Computed values

Crystal & Functional & Remark & Net magnetic moment [μB/formula unit] \\
\hline
C15 LaCo$_2$ & r2SCAN & another spin order may be lower & 1.57 \\